{"formula": "Y2SeS2", "sg": "Immm, #71", "case": "holes", "xc": "HSE06 + SOC", "thermopower S with 1e+18 carriers/cm³ at 900 K [μV K⁻¹]": 727, "thermopower S with 1e+19 carriers/cm³ at 900 K [μV K⁻¹]": 529, "thermopower S with 1e+20 carriers/cm³ at 900 K [μV K⁻¹]": 334, "thermopower S with 1e+21 carriers/cm³ at 900 K [μV K⁻¹]": 159}
{"formula": "AuIn5S8", "sg": "F-43m, #216", "case": "holes", "xc": "r2SCAN + SOC", "remark": "The undoped crystal's own electrons and holes change the coefficient by 10 μV/K or more up to 10²⁰ per cm³ at 300 K, up to 10²⁰ at 600 K and up to 10²¹ at 900 K, and the second set's often at heavier doping and lower temperature too. Those values, of which some even have their sign reversed, hang on the gap, and on giving electrons and holes the same relaxation time. r2SCAN usually makes a gap too narrow. HSE06 gives these bands a gap of 0.56 eV", "thermopower S with 1e+18 carriers/cm³ at 900 K [μV K⁻¹]": -79, "thermopower S with 1e+19 carriers/cm³ at 900 K [μV K⁻¹]": -74, "thermopower S with 1e+20 carriers/cm³ at 900 K [μV K⁻¹]": 6, "thermopower S with 1e+21 carriers/cm³ at 900 K [μV K⁻¹]": 187}
{"formula": "Sc3IrC4", "sg": "Immm, #71", "case": "electron carriers", "xc": "r2SCAN + SOC", "remark": "The undoped crystal's own electrons and holes change the coefficient by 10 μV/K or more up to 10²¹ per cm³ at 300 K, up to 10²¹ at 600 K and up to 10²¹ at 900 K, and the second set's often at heavier doping and lower temperature too. Those values, of which some even have their sign reversed, hang on the overlap, and on giving electrons and holes the same relaxation time. r2SCAN can close a real gap", "thermopower S with 1e+18 carriers/cm³ at 900 K [μV K⁻¹]": 20, "thermopower S with 1e+19 carriers/cm³ at 900 K [μV K⁻¹]": 20, "thermopower S with 1e+20 carriers/cm³ at 900 K [μV K⁻¹]": 20, "thermopower S with 1e+21 carriers/cm³ at 900 K [μV K⁻¹]": 22}
{"formula": "BaCO3", "sg": "Pmmn, #59", "case": "holes", "xc": "HSE06 + SOC", "thermopower S with 1e+18 carriers/cm³ at 900 K [μV K⁻¹]": 805, "thermopower S with 1e+19 carriers/cm³ at 900 K [μV K⁻¹]": 607, "thermopower S with 1e+20 carriers/cm³ at 900 K [μV K⁻¹]": 409, "thermopower S with 1e+21 carriers/cm³ at 900 K [μV K⁻¹]": 217}
{"formula": "PrP5", "sg": "P2_1/m, #11", "case": "holes", "xc": "HSE06", "thermopower S with 1e+18 carriers/cm³ at 900 K [μV K⁻¹]": -42, "thermopower S with 1e+19 carriers/cm³ at 900 K [μV K⁻¹]": 330, "thermopower S with 1e+20 carriers/cm³ at 900 K [μV K⁻¹]": 263, "thermopower S with 1e+21 carriers/cm³ at 900 K [μV K⁻¹]": 109}
{"formula": "Be2GeSiP4", "sg": "I-4", "case": "holes", "xc": "HSE06 + SOC", "thermopower S with 1e+18 carriers/cm³ at 900 K [μV K⁻¹]": 679, "thermopower S with 1e+19 carriers/cm³ at 900 K [μV K⁻¹]": 481, "thermopower S with 1e+20 carriers/cm³ at 900 K [μV K⁻¹]": 287, "thermopower S with 1e+21 carriers/cm³ at 900 K [μV K⁻¹]": 116}
{"formula": "CaSc2Te4", "sg": "P2/m, #10", "case": "electron carriers", "xc": "HSE06 + SOC", "thermopower S with 1e+18 carriers/cm³ at 900 K [μV K⁻¹]": -116, "thermopower S with 1e+19 carriers/cm³ at 900 K [μV K⁻¹]": -398, "thermopower S with 1e+20 carriers/cm³ at 900 K [μV K⁻¹]": -246, "thermopower S with 1e+21 carriers/cm³ at 900 K [μV K⁻¹]": -99}
{"formula": "Sb2Te3", "sg": "P-3m1", "case": "holes", "xc": "r2SCAN + SOC", "remark": "The undoped crystal's own electrons and holes change the coefficient by 10 μV/K or more up to 10¹⁸ per cm³ at 300 K, up to 10¹⁹ at 600 K and up to 10²⁰ at 900 K, and the second set's often at heavier doping and lower temperature too. Those values hang on the gap, and on giving electrons and holes the same relaxation time. r2SCAN usually makes a gap too narrow. HSE06 gives these bands a gap of 0.16 eV", "thermopower S with 1e+18 carriers/cm³ at 900 K [μV K⁻¹]": 8, "thermopower S with 1e+19 carriers/cm³ at 900 K [μV K⁻¹]": 66, "thermopower S with 1e+20 carriers/cm³ at 900 K [μV K⁻¹]": 220, "thermopower S with 1e+21 carriers/cm³ at 900 K [μV K⁻¹]": 120}
{"formula": "Na2BaMg(PO4)2", "sg": "P-3", "case": "holes", "xc": "r2SCAN + SOC", "thermopower S with 1e+18 carriers/cm³ at 900 K [μV K⁻¹]": 865, "thermopower S with 1e+19 carriers/cm³ at 900 K [μV K⁻¹]": 666, "thermopower S with 1e+20 carriers/cm³ at 900 K [μV K⁻¹]": 468, "thermopower S with 1e+21 carriers/cm³ at 900 K [μV K⁻¹]": 268}
{"formula": "PbReO4Cl", "sg": "Pmn2_1, #31", "case": "holes", "xc": "r2SCAN + SOC", "thermopower S with 1e+18 carriers/cm³ at 900 K [μV K⁻¹]": 793, "thermopower S with 1e+19 carriers/cm³ at 900 K [μV K⁻¹]": 595, "thermopower S with 1e+20 carriers/cm³ at 900 K [μV K⁻¹]": 397, "thermopower S with 1e+21 carriers/cm³ at 900 K [μV K⁻¹]": 203}
{"formula": "GeSe2", "sg": "Ibam, #72", "case": "electron carriers", "xc": "HSE06 + SOC", "thermopower S with 1e+18 carriers/cm³ at 900 K [μV K⁻¹]": -542, "thermopower S with 1e+19 carriers/cm³ at 900 K [μV K⁻¹]": -346, "thermopower S with 1e+20 carriers/cm³ at 900 K [μV K⁻¹]": -166}
{"formula": "Sr2Bi2O2Te3", "sg": "C2/m, #12", "case": "electron carriers", "xc": "r2SCAN + SOC", "remark": "The undoped crystal's own electrons and holes change the coefficient by 10 μV/K or more up to 10¹⁸ per cm³ at 600 K and up to 10¹⁹ at 900 K, and the second set's often at heavier doping and lower temperature too. Those values, of which some even have their sign reversed, hang on the gap, and on giving electrons and holes the same relaxation time. r2SCAN usually makes a gap too narrow. HSE06 gives these bands a gap of 0.84 eV", "thermopower S with 1e+18 carriers/cm³ at 900 K [μV K⁻¹]": 34, "thermopower S with 1e+19 carriers/cm³ at 900 K [μV K⁻¹]": -453, "thermopower S with 1e+20 carriers/cm³ at 900 K [μV K⁻¹]": -340, "thermopower S with 1e+21 carriers/cm³ at 900 K [μV K⁻¹]": -149}
{"formula": "ScZn3P3", "sg": "P63/mmc", "case": "electrons", "xc": "r2SCAN + SOC", "remark": "The undoped crystal's own electrons and holes change the coefficient by 10 μV/K or more up to 10¹⁸ per cm³ at 300 K, up to 10¹⁹ at 600 K and up to 10²⁰ at 900 K, and the second set's often at heavier doping and lower temperature too. Those values, of which some even have their sign reversed, hang on the gap, and on giving electrons and holes the same relaxation time. r2SCAN usually makes a gap too narrow", "thermopower S with 1e+20 carriers/cm³ at 900 K [μV K⁻¹]": -262, "thermopower S with 1e+21 carriers/cm³ at 900 K [μV K⁻¹]": -148}
{"formula": "KLi6BiO6", "sg": "R-3m, #166", "case": "holes", "xc": "r2SCAN + SOC", "thermopower S with 1e+18 carriers/cm³ at 900 K [μV K⁻¹]": 841, "thermopower S with 1e+19 carriers/cm³ at 900 K [μV K⁻¹]": 643, "thermopower S with 1e+20 carriers/cm³ at 900 K [μV K⁻¹]": 444, "thermopower S with 1e+21 carriers/cm³ at 900 K [μV K⁻¹]": 246}
{"formula": "Na2BO2(OH)", "sg": "Pnma", "case": "holes", "xc": "HSE06 + SOC", "thermopower S with 1e+18 carriers/cm³ at 900 K [μV K⁻¹]": 822, "thermopower S with 1e+19 carriers/cm³ at 900 K [μV K⁻¹]": 624, "thermopower S with 1e+20 carriers/cm³ at 900 K [μV K⁻¹]": 425, "thermopower S with 1e+21 carriers/cm³ at 900 K [μV K⁻¹]": 226}
{"formula": "SmAgPb", "sg": "P63mc", "case": "holes", "xc": "HSE06", "thermopower S with 1e+18 carriers/cm³ at 900 K [μV K⁻¹]": -28, "thermopower S with 1e+19 carriers/cm³ at 900 K [μV K⁻¹]": -28, "thermopower S with 1e+20 carriers/cm³ at 900 K [μV K⁻¹]": -24, "thermopower S with 1e+21 carriers/cm³ at 900 K [μV K⁻¹]": 24}